Computed values

PdCoAuIn intermetallic (Pmmm) was studied in GGA-PBEsol, where its density of states within about 0.2 eV of the Fermi level equals 1.036 states/eV per atom, its mean Fermi velocity equals 1.874 10⁵ m/s, its spin polarisation near the Fermi level equals -78.50 %, its shear modulus (Hill average) equals 54.63 GPa, its Young's modulus (Hill average) equals 147.5 GPa and its largest spin moment on one atom equals 1.163 μB. Na2Nb2P6O21(11-20) (P63/m) (terminated by 4 O over 2 O (out of P2O2), a half layer of O, 2 P (out of P2O2) and P4O) was studied in r²SCAN, where its filled surface states above valence top equals 2.18 eV and its tensile surface stress averaged over directions equals 0.1 N/m. Within r²SCAN, Sr4SnBi intermetallic (P4/mmm) is found to have a formation energy of -0.8 eV/atom. the Pnma LaLuO3(100)/P42/mnm MnF2(100) heterojunction was studied in r2SCAN+rVV10 with HSE06 band edges, where its valence offset (film less substrate) equals 0.0927 eV and its conduction offset (film less substrate) equals 1.83 eV. SrCaF4 (Cmc21) was studied in r²SCAN, where its density equals 3.50 g/cm³, its energy above competing phases equals 119 meV/atom and its cohesive energy equals 5.36 eV/atom. amorphous La0.85Ta0.09Hf0.06O1.62 was studied in r2SCAN+rVV10 (remark: a learned potential made the glass; this method failed its lab check; its conductivities tend to be low), where its Allen-Feldman thermal conductivity (600 K) equals 0.774 W/(m K). Within r2SCAN+U, the cesium thallium uranium bromide Cs2TlUBr6 (Pmmn) is found to have a magnetisation of 0.077 T. Within r²SCAN, V2Pt intermetallic (Fmmm) is found to have a states at the Fermi level of 1.03 per eV per atom. Cs2Li2SnO4 (P-1) (temperature: 300) was studied in Boltzmann equation in PET-MAD, on a structure that the potential relaxed and DFT didn't, where its share of the lattice thermal conductivity that is tunnelling between modes at 300 K by the Boltzmann equation in a learned potential equals 36.00 %, its share of the heat-carrying phonons' scattering that is by four-phonon collisions at 300 K by the Boltzmann equation in a learned potential equals 11.0 %, its free path beyond which half of the heat is carried at 300 K by the Boltzmann equation in a learned potential equals 3.6 nm, its lattice thermal conductivity along a at 300 K by the Boltzmann equation in a learned potential equals 0.86 W/(m K), its lattice thermal conductivity along b at 300 K by the Boltzmann equation in a learned potential equals 0.80 W/(m K) and its lattice thermal conductivity along c at 300 K by the Boltzmann equation in a learned potential equals 0.64 W/(m K). AgGaSnSe4 (I-4) was studied in r2SCAN+rVV10, where its gap slope with pressure equals -4.3 meV/GPa, its calculated gap slope with log volume equals 0.15 eV, its calculated least direct gap slope with log volume equals 0.15 eV and its hydrostatic bulk modulus equals 34.3 GPa. the praseodymium manganese silicide PrMnSi2 (Cmcm) was studied in r²SCAN, where its resistivity times mean free path along worst axis equals 58.8 ×10⁻¹⁶ Ω m². Within r2SCAN+rVV10 shifted to the HSE06 gap, the rubidium sodium scandium chloride RbNaScCl5 (C2/c) is found to have a refractive index at long wavelengths of 1.66, an electronic permittivity of 2.77, a refractive index at 589 nm of 1.69, a birefringence at long wavelengths of 0.021, a birefringence at 589 nm of 0.023 and a Abbe number of 34.